Within DFT-PBE, ScVSi (Pnma) is found to have a magnetic moment of 0.00 μB/formula unit.